1. orthorhombic PbLa<sub>3</sub>VO<sub>8</sub> [Cmcm, orthorhombic]: r2SCAN frequency of the highest phonon mode 874 cm⁻¹, frequency of the highest longitudinal optical (LO) mode at the Γ point 874 cm⁻¹, phonon band centre 301 cm⁻¹, Debye temperature θ<sub>D</sub> from the average phonon frequency 577 K, largest phonon DOS gap 191 cm⁻¹, zero-point energy 55.9 meV atom⁻¹
2. orthorhombic SiSe2 [Ibam]: r2SCAN+rVV10 electron DOS mass m<sub>de</sub> 0.75 m_e, effective density of states in the conduction band at 300 K 1.6e+19 cm^-3, energy offset of the second conduction band from the first 1.47 eV, effective mass (holes) 1.5 m_e, valence-band density-of-states effective mass 2.4 m_e, effective density of states in the valence band at 300 K 9.4e+19 cm^-3